Computed values

BaCu3InS4 [Ama2] | r²SCAN | energy above the ground-state hull: 12 meV atom⁻¹ | E_coh: 4.01 eV per atom | crystal density: 4.99 g/cm3
CsNaMgI4 [P21/m] | r2SCAN+rVV10 | energy above the ground-state hull: 49 meV atom⁻¹ | E_coh: 2.79 eV per atom | crystal density: 3.88 g/cm3 | spin-orbit-corrected formation energy per atom: -1.412 eV per atom
KTl2AgF8 [Pmmm] | r²SCAN | energy above the ground-state hull: 38 meV atom⁻¹ | E_coh: 3.29 eV per atom | crystal density: 6.75 g/cm3 | spin-orbit-corrected formation energy per atom: -2.026 eV per atom
KInCl4 [Pnna] | r2SCAN+rVV10 | energy above the ground-state hull: 31 meV atom⁻¹ | E_coh: 3.21 eV per atom | crystal density: 2.77 g/cm3
K4CuP2S8 [P-1] | r2SCAN+rVV10 | energy above the ground-state hull: 7 meV atom⁻¹ | E_coh: 3.58 eV per atom | crystal density: 2.37 g/cm3
LiPu4O12 [P-1] | r2SCAN+U | energy above the ground-state hull: 164 meV atom⁻¹ | crystal density: 7.45 g/cm3
K3NiPd3O8 [C2/m] | r2SCAN+U | energy above the ground-state hull: 54 meV atom⁻¹ | crystal density: 5.15 g/cm3
Mg30ZnSnO32 [P4/mmm] | r²SCAN | energy above the ground-state hull: 65 meV atom⁻¹ | E_coh: 5.11 eV per atom | crystal density: 3.85 g/cm3 | spin-orbit-corrected formation energy per atom: -2.817 eV per atom
BiMg2ScO6 [R3] | r²SCAN | energy above the ground-state hull: 5 meV atom⁻¹ | E_coh: 5.16 eV per atom | crystal density: 5.74 g/cm3 | spin-orbit-corrected formation energy per atom: -2.440 eV per atom
NaCe3GeS7 [P63] | r²SCAN | energy above the ground-state hull: 2 meV atom⁻¹ | E_coh: 4.95 eV per atom | crystal density: 4.51 g/cm3; vs experimental value: density 4.679 g/cm³ (hexagonal, single crystal, calculated from X-ray cell)
V3O5F3 [Cc] | r2SCAN+U | energy above the ground-state hull: 47 meV atom⁻¹ | crystal density: 3.85 g/cm3
Li2TlScI6 [R3] | r2SCAN+rVV10 | energy above the ground-state hull: 46 meV atom⁻¹ | E_coh: 3.07 eV per atom | crystal density: 4.85 g/cm3 | spin-orbit-corrected formation energy per atom: -1.192 eV per atom
C10H12BN3O2 [Pc] | r2SCAN+rVV10 | energy above the ground-state hull: 203 meV atom⁻¹ | E_coh: 4.97 eV per atom | crystal density: 1.50 g/cm3
BaCa2F6 [C2/m] | r²SCAN | energy above the ground-state hull: 98 meV atom⁻¹ | E_coh: 5.40 eV per atom | crystal density: 3.18 g/cm3
CsK2HgF6 [P21/c] | r²SCAN | energy above the ground-state hull: 31 meV atom⁻¹ | E_coh: 3.13 eV per atom | crystal density: 4.31 g/cm3 | spin-orbit-corrected formation energy per atom: -2.323 eV per atom
Rb2LiPuF6 [Fm-3m] | r2SCAN+U | energy above the ground-state hull: 68 meV atom⁻¹ | crystal density: 5.41 g/cm3
KLaGeSe4 [P21] | r2SCAN+rVV10 | energy above the ground-state hull: 0.0 meV atom⁻¹ | E_coh: 4.24 eV per atom | crystal density: 4.56 g/cm3
CaGa2I6 [R3] | r2SCAN+rVV10 | energy above the ground-state hull: 0.0 meV atom⁻¹ | E_coh: 2.85 eV per atom | crystal density: 4.37 g/cm3 | spin-orbit-corrected formation energy per atom: -0.950 eV per atom
KNa2P [Pmmn] | r2SCAN+rVV10 | energy above the ground-state hull: 27 meV atom⁻¹ | E_coh: 2.10 eV per atom | crystal density: 1.76 g/cm3
Sr2YCu2AlO7 [Ima2] | r²SCAN | energy above the ground-state hull: 7 meV atom⁻¹ | E_coh: 5.59 eV per atom | crystal density: 5.32 g/cm3
Na3ScMo2O6 [C2/m] | r2SCAN+U | energy above the ground-state hull: 0.0 meV atom⁻¹ | crystal density: 4.77 g/cm3
PrOsH5 [Cmcm] | r²SCAN (remark: 4f levels left out) | energy above the ground-state hull: 0.0 meV atom⁻¹ | crystal density: 8.28 g/cm3 | spin-orbit-corrected formation energy per atom: -0.480 eV per atom
LiCoF6 [P-1] | r2SCAN+U | energy above the ground-state hull: 23 meV atom⁻¹ | crystal density: 3.39 g/cm3
PrAcS3 [Pnma] | r2SCAN+rVV10 (remark: 4f levels left out) | energy above the ground-state hull: 0.0 meV atom⁻¹ | crystal density: 5.94 g/cm3 | spin-orbit-corrected formation energy per atom: -2.471 eV per atom
C12H12NaO12Yb [C2221] | r2SCAN+rVV10 | energy above the ground-state hull: 131 meV atom⁻¹ | E_coh: 5.12 eV per atom | crystal density: 2.41 g/cm3 | spin-orbit-corrected formation energy per atom: -0.958 eV per atom
potassium dioxide [P21/c] | r²SCAN | energy above the ground-state hull: 0.0 meV atom⁻¹ | E_coh: 3.12 eV per atom | crystal density: 2.34 g/cm3; vs experimental value: KO2 (I4/mmm): density 2.1 g/cm³
Zn3BeO4 [I-42m] | r²SCAN | energy above the ground-state hull: 39 meV atom⁻¹ | E_coh: 4.38 eV per atom | crystal density: 5.42 g/cm3
C16H12CoN8 [P-1] | r2SCAN+rVV10 | energy above the ground-state hull: 222 meV atom⁻¹ | E_coh: 5.21 eV per atom | crystal density: 1.61 g/cm3
NaYPuBr6 [P-31c] | r2SCAN+rVV10 | energy above the ground-state hull: 22 meV atom⁻¹ | E_coh: 3.94 eV per atom | crystal density: 4.72 g/cm3 | spin-orbit-corrected formation energy per atom: -1.895 eV per atom
NaLiHfBr6 [P-31c] | r2SCAN+rVV10 | energy above the ground-state hull: 8 meV atom⁻¹ | E_coh: 3.71 eV per atom | crystal density: 4.52 g/cm3 | spin-orbit-corrected formation energy per atom: -1.669 eV per atom
SrYAuS3 [P21/m] | r²SCAN | energy above the ground-state hull: 86 meV atom⁻¹ | E_coh: 4.82 eV per atom | crystal density: 5.51 g/cm3 | spin-orbit-corrected formation energy per atom: -1.786 eV per atom
RbNaTl2Br8 [I-4] | r2SCAN+rVV10 | energy above the ground-state hull: 23 meV atom⁻¹ | E_coh: 2.56 eV per atom | crystal density: 4.70 g/cm3 | spin-orbit-corrected formation energy per atom: -1.003 eV per atom